Calculations on orthorhombic Sc₂Te₃ (Fddd) with r2SCAN + SOC (remark: The undoped crystal's own electrons and holes change the coefficient by 10 μV/K or more up to 10¹⁹ per cm³ at 300 K, up to 10²⁰ at 600 K and up to 10²⁰ at 900 K, and the second set's often at heavier doping and lower temperature too. Those values, of which some even have their sign reversed, hang on the overlap, and on giving electrons and holes the same relaxation time. r2SCAN can close a real gap. HSE06 gives these bands a gap of 0.26 eV) yield a thermopower S (undoped, a direction, 300 K) of -25 μV K⁻¹, a thermopower S (undoped, a direction, 600 K) of -26 μV K⁻¹, a thermopower S (undoped, a direction, 900 K) of -24 μV K⁻¹, a S_b (undoped, 300 K) of -13 μV K⁻¹, a S_b (undoped, 600 K) of -13 μV K⁻¹ and a S_b (undoped, 900 K) of -11 μV K⁻¹.
Calculations on Au2P3 (C2/m) with HSE06 + SOC yield a Seebeck coefficient α (undoped, direction of maximum σ, T = 300 K) of -34 μV K⁻¹, a Seebeck coefficient α (undoped, direction of maximum σ, T = 600 K) of -35 μV K⁻¹, a Seebeck coefficient α (undoped, direction of maximum σ, T = 900 K) of -29 μV K⁻¹, an intrinsic S at room temperature along the principal axis with the second-largest σ of 37 μV K⁻¹, an intrinsic S at T = 600 K along the principal axis with the second-largest σ of 43 μV K⁻¹ and an intrinsic S at T = 900 K along the principal axis with the second-largest σ of 49 μV K⁻¹.
Calculations on orthorhombic Ba₂InSbSe₅ (Cmc2₁) with HSE06 + SOC yield a thermopower S (undoped, a direction, 900 K) of -414 μV K⁻¹, a S_b (undoped, 900 K) of -286 μV K⁻¹ and an undoped c-axis Seebeck coefficient at 900 K of 353 μV K⁻¹.
Calculations on chalcopyrite AgGaSe₂ (I-42d) with r2SCAN + SOC (remark: The undoped crystal's own electrons and holes change the coefficient by 10 μV/K or more up to 10¹⁸ per cm³ at 900 K, and the second set's often at heavier doping and lower temperature too. Those values hang on the gap, and on giving electrons and holes the same relaxation time. r2SCAN usually makes a gap too narrow. HSE06 gives these bands a gap of 1.37 eV) yield a S_undoped(600 K) of -505 μV K⁻¹ and a S_undoped(900 K) of -354 μV K⁻¹.
With r2SCAN + SOC, we obtain for rhombohedral PtS₂ (R-3m) (remark: The undoped crystal's own electrons and holes change the coefficient by 10 μV/K or more up to 10¹⁸ per cm³ at 900 K, and the second set's often at heavier doping and lower temperature too. Those values hang on the gap, and on giving electrons and holes the same relaxation time. r2SCAN usually makes a gap too narrow. HSE06 gives these bands a gap of 2.11 eV) a thermopower S (undoped, a direction, 900 K) of -449 μV K⁻¹ and an undoped c-axis Seebeck coefficient at 900 K of -614 μV K⁻¹.
Calculations on chalcopyrite ZnGeSb₂ (I-42d) with HSE06 + SOC yield a thermopower S (undoped, a direction, 300 K) of -268 μV K⁻¹, a thermopower S (undoped, a direction, 600 K) of -170 μV K⁻¹, a thermopower S (undoped, a direction, 900 K) of -135 μV K⁻¹, an undoped c-axis Seebeck coefficient at room temperature of -172 μV K⁻¹, an undoped c-axis Seebeck coefficient at 600 K of -141 μV K⁻¹ and an undoped c-axis Seebeck coefficient at 900 K of -119 μV K⁻¹.
Calculations on cubic K₂Pt (Fm-3m) with r2SCAN + SOC (remark: The undoped crystal's own electrons and holes change the coefficient by 10 μV/K or more up to 10¹⁸ per cm³ at 600 K and up to 10²⁰ at 900 K, and the second set's often at heavier doping and lower temperature too. Those values, of which some even have their sign reversed, hang on the gap, and on giving electrons and holes the same relaxation time. HSE06 gives these bands a gap of 1.79 eV; The holes are so heavy that they may hop rather than move in bands, which the calculation assumes) yield a S_undoped(900 K) of -647 μV K⁻¹.
With HSE06 + SOC, we obtain for monoclinic Na₂Cu₄S₃ (C2/m) a S_undoped(600 K) of 44 μV K⁻¹ and a S_undoped(900 K) of 79 μV K⁻¹.
Calculations on Ba2YInTe5 (Cmc21) with HSE06 + SOC yield a thermopower S (undoped, a direction, 600 K) of -750 μV K⁻¹, a thermopower S (undoped, a direction, 900 K) of -528 μV K⁻¹, a S_b (undoped, 600 K) of 736 μV K⁻¹, a S_b (undoped, 900 K) of 629 μV K⁻¹, an undoped c-axis Seebeck coefficient at 600 K of -554 μV K⁻¹ and an undoped c-axis Seebeck coefficient at 900 K of -395 μV K⁻¹.
With r2SCAN + SOC, we obtain for orthorhombic CaMgSn (Pnma) (remark: The undoped crystal's own electrons and holes change the coefficient by 10 μV/K or more up to 10²⁰ per cm³ at 300 K, up to 10²⁰ at 600 K and up to 10²⁰ at 900 K, and the second set's often at heavier doping and lower temperature too. Those values, of which some even have their sign reversed, hang on the overlap, and on giving electrons and holes the same relaxation time. r2SCAN can close a real gap. HSE06 gives these bands no gap) an undoped c-axis Seebeck coefficient at room temperature of -72 μV K⁻¹, an undoped c-axis Seebeck coefficient at 600 K of -66 μV K⁻¹ and an undoped c-axis Seebeck coefficient at 900 K of -53 μV K⁻¹.
Calculations on Ag2CuPTe4 (I-4) with HSE06 + SOC yield a S_undoped(300 K) of 183 μV K⁻¹, a S_undoped(600 K) of 52 μV K⁻¹ and a S_undoped(900 K) of 50 μV K⁻¹.
With r2SCAN + SOC, we obtain for hexagonal TmCuGe (P6₃/mmc) (remark: The undoped crystal's own electrons and holes change the coefficient by 10 μV/K or more up to 10²¹ per cm³ at 300 K, up to 10²¹ at 600 K and up to 10²¹ at 900 K, and the second set's often at heavier doping and lower temperature too. Those values, of which some even have their sign reversed, hang on the overlap, and on giving electrons and holes the same relaxation time. r2SCAN can close a real gap. In the DFT code and without spin-orbit coupling, HSE06 gives these bands no gap) a S_undoped(300 K) of -12 μV K⁻¹, a S_undoped(600 K) of -24 μV K⁻¹ and a S_undoped(900 K) of -32 μV K⁻¹.
Calculations on tetragonal Hf₂RuPdSb₂ (I-42d) with r2SCAN + SOC (remark: The undoped crystal's own electrons and holes change the coefficient by 10 μV/K or more up to 10¹⁸ per cm³ at 900 K, and the second set's often at heavier doping and lower temperature too. Those values hang on the gap, and on giving electrons and holes the same relaxation time. HSE06 gives these bands a gap of 1.12 eV) yield a S_undoped(600 K) of 156 μV K⁻¹ and a S_undoped(900 K) of 93 μV K⁻¹.
Calculations on tetragonal Ag₂CuTaTe₄ (P-42m) with HSE06 + SOC yield a thermopower S (undoped, a direction, 900 K) of 550 μV K⁻¹ and an undoped c-axis Seebeck coefficient at 900 K of 50 μV K⁻¹.
Calculations on hexagonal ZnTe (P6₄22) with r2SCAN + SOC (remark: The undoped crystal's own electrons and holes change the coefficient by 10 μV/K or more up to 10¹⁸ per cm³ at 900 K, and the second set's often at heavier doping and lower temperature too. Those values hang on the gap, and on giving electrons and holes the same relaxation time. r2SCAN usually makes a gap too narrow. HSE06 gives these bands a gap of 1.28 eV) yield a thermopower S (undoped, a direction, 600 K) of -585 μV K⁻¹, a thermopower S (undoped, a direction, 900 K) of -356 μV K⁻¹ and an undoped c-axis Seebeck coefficient at 900 K of -39 μV K⁻¹.
Calculations on tetragonal SrInAlTe₄ (P4/nbm) with HSE06 + SOC yield a thermopower S (undoped, a direction, 900 K) of -409 μV K⁻¹ and an undoped c-axis Seebeck coefficient at 900 K of -513 μV K⁻¹.
With HSE06 + SOC, we obtain for trigonal CdZn₄Te₅ (P3m1) a thermopower S (undoped, a direction, 900 K) of -448 μV K⁻¹.
Calculations on InGa2Sb3 (Cc) with HSE06 + SOC yield a S_undoped(300 K) of -538 μV K⁻¹, a S_undoped(600 K) of -268 μV K⁻¹ and a S_undoped(900 K) of -208 μV K⁻¹.
Calculations on AgInSeS (I212121) with r2SCAN + SOC (remark: The undoped crystal's own electrons and holes change the coefficient by 10 μV/K or more up to 10¹⁸ per cm³ at 600 K and up to 10¹⁹ at 900 K, and the second set's often at heavier doping and lower temperature too. Those values, of which some even have their sign reversed, hang on the gap, and on giving electrons and holes the same relaxation time. r2SCAN usually makes a gap too narrow. HSE06 gives these bands a gap of 1.23 eV) yield a S_undoped(600 K) of -424 μV K⁻¹ and a S_undoped(900 K) of -292 μV K⁻¹.
Calculations on monoclinic AgIn(SeO₄)₂ (C2/m) with r2SCAN + SOC (remark: The undoped crystal's own electrons and holes change the coefficient by 10 μV/K or more up to 10¹⁸ per cm³ at 900 K, and the second set's often at heavier doping and lower temperature too. Those values hang on the gap, and on giving electrons and holes the same relaxation time. r2SCAN usually makes a gap too narrow. HSE06 gives these bands a gap of 2.76 eV; The holes are so heavy that they may hop rather than move in bands, which the calculation assumes) yield a Seebeck coefficient α (undoped, direction of maximum σ, T = 900 K) of -728 μV K⁻¹, an intrinsic S at T = 900 K along the principal axis with the second-largest σ of -768 μV K⁻¹ and a thermopower S at 900 K (undoped, direction of third-highest electrical conductivity) of -787 μV K⁻¹.
Calculations on CuRhO2 (P63/mmc) with r2SCAN + SOC (remark: The undoped crystal's own electrons and holes change the coefficient by 10 μV/K or more up to 10¹⁹ per cm³ at 900 K, and the second set's often at heavier doping and lower temperature too. Those values, of which some even have their sign reversed, hang on the gap, and on giving electrons and holes the same relaxation time. r2SCAN usually makes a gap too narrow. HSE06 gives these bands a gap of 2.25 eV) yield a S_undoped(600 K) of -566 μV K⁻¹ and a S_undoped(900 K) of -410 μV K⁻¹.
With r2SCAN + SOC, we obtain for Cu2ZnGeTe2S2 (C2) (remark: The undoped crystal's own electrons and holes change the coefficient by 10 μV/K or more up to 10¹⁹ per cm³ at 600 K and up to 10²⁰ at 900 K, and the second set's often at heavier doping and lower temperature too. Those values, of which some even have their sign reversed, hang on the gap, and on giving electrons and holes the same relaxation time. r2SCAN usually makes a gap too narrow. HSE06 gives these bands a gap of 0.93 eV) a S_undoped(300 K) of -376 μV K⁻¹, a S_undoped(600 K) of -182 μV K⁻¹ and a S_undoped(900 K) of -114 μV K⁻¹.
Calculations on CuPt-ordered InGaAs2 (R3m) with HSE06 + SOC yield a thermopower S (undoped, a direction, 300 K) of -422 μV K⁻¹, a thermopower S (undoped, a direction, 600 K) of -241 μV K⁻¹, a thermopower S (undoped, a direction, 900 K) of -166 μV K⁻¹, an undoped c-axis Seebeck coefficient at room temperature of -615 μV K⁻¹, an undoped c-axis Seebeck coefficient at 600 K of -302 μV K⁻¹ and an undoped c-axis Seebeck coefficient at 900 K of -189 μV K⁻¹.
Calculations on orthorhombic Na₂PdSe₂ (Cmc2₁) with r2SCAN + SOC (remark: The undoped crystal's own electrons and holes change the coefficient by 10 μV/K or more up to 10¹⁹ per cm³ at 900 K, and the second set's often at heavier doping and lower temperature too. Those values, of which some even have their sign reversed, hang on the gap, and on giving electrons and holes the same relaxation time. r2SCAN usually makes a gap too narrow. HSE06 gives these bands a gap of 1.54 eV) yield a S_undoped(600 K) of -447 μV K⁻¹ and a S_undoped(900 K) of -334 μV K⁻¹.
With r2SCAN + SOC, we obtain for tetragonal CaCu₂O₄ (I4₁/a) (remark: The undoped crystal's own electrons and holes change the coefficient by 10 μV/K or more up to 10¹⁸ per cm³ at 600 K and up to 10¹⁹ at 900 K, and the second set's often at heavier doping and lower temperature too. Those values, of which some even have their sign reversed, hang on the gap, and on giving electrons and holes the same relaxation time. r2SCAN usually makes a gap too narrow; The holes are so heavy that they may hop rather than move in bands, which the calculation assumes) a S_undoped(600 K) of -452 μV K⁻¹ and a S_undoped(900 K) of -335 μV K⁻¹.
With HSE06 + SOC, we obtain for Ba2ZrTiN4 (P4mm) a thermopower S (undoped, a direction, 900 K) of -450 μV K⁻¹.
Calculations on rhombohedral Sb₄Se₃ (R-3m) with r2SCAN + SOC (remark: The undoped crystal's own electrons and holes change the coefficient by 10 μV/K or more up to 10²⁰ per cm³ at 300 K, up to 10²⁰ at 600 K and up to 10²⁰ at 900 K, and the second set's often at heavier doping and lower temperature too. Those values, of which some even have their sign reversed, hang on the overlap, and on giving electrons and holes the same relaxation time. r2SCAN can close a real gap. HSE06 gives these bands no gap) yield a thermopower S (undoped, a direction, 300 K) of 37 μV K⁻¹ and a thermopower S (undoped, a direction, 600 K) of 31 μV K⁻¹.
Calculations on monoclinic BiAsSe₃ (P2₁/m) with HSE06 + SOC yield a S_undoped(300 K) of -17 μV K⁻¹, a S_undoped(600 K) of 41 μV K⁻¹ and a S_undoped(900 K) of 36 μV K⁻¹.
With r2SCAN + SOC, we obtain for orthorhombic Ca₃LaP₂N (Immm) (remark: The undoped crystal's own electrons and holes change the coefficient by 10 μV/K or more up to 10¹⁸ per cm³ at 900 K, and the second set's often at heavier doping and lower temperature too. Those values hang on the gap, and on giving electrons and holes the same relaxation time. r2SCAN usually makes a gap too narrow. HSE06 gives these bands a gap of 1.41 eV) a thermopower S (undoped, a direction, 600 K) of -772 μV K⁻¹, a thermopower S (undoped, a direction, 900 K) of -576 μV K⁻¹, a S_b (undoped, 600 K) of 655 μV K⁻¹, a S_b (undoped, 900 K) of 503 μV K⁻¹, an undoped c-axis Seebeck coefficient at 600 K of -866 μV K⁻¹ and an undoped c-axis Seebeck coefficient at 900 K of -626 μV K⁻¹.
Calculations on monoclinic YBiS₃ (P2₁/m) with HSE06 + SOC yield a S_undoped(900 K) of 102 μV K⁻¹.
With HSE06 + SOC, we obtain for SrAu2SnS4 (I222) a S_undoped(900 K) of -82 μV K⁻¹.
Calculations on orthorhombic RuAsP (Pmn2₁) with r2SCAN + SOC (remark: The undoped crystal's own electrons and holes change the coefficient by 10 μV/K or more up to 10¹⁸ per cm³ at 600 K and up to 10¹⁹ at 900 K, and the second set's often at heavier doping and lower temperature too. Those values hang on the gap, and on giving electrons and holes the same relaxation time. r2SCAN usually makes a gap too narrow. HSE06 gives these bands a gap of 0.98 eV) yield a S_undoped(300 K) of 320 μV K⁻¹, a S_undoped(600 K) of 126 μV K⁻¹ and a S_undoped(900 K) of 39 μV K⁻¹.